Formula	Symmetry	System	Theory	Result
NiSn2Te2F2	P-4m2	-	r2SCAN	field gradient Vzz (Te) 9.00 ×10²¹ V/m²; field gradient's asymmetry (Te) 0.38
titanium orthosilicate	F-43m	nitrogen dopant on an oxygen site (NO)	r2SCAN with HSE06 band edges	emission width at 300 K (hole capture at charge -1) 0.77 eV